## Li<sub>2</sub>Al<sub>2</sub>Sb<sub>2</sub>O<sub>9</sub> (P-3c1), ISPIN = 1
r²SCAN results
heat of formation: -2.30 eV atom⁻¹

## Sr4Sb2O (I4mm)
r²SCAN results
heat of formation: -1.83 eV atom⁻¹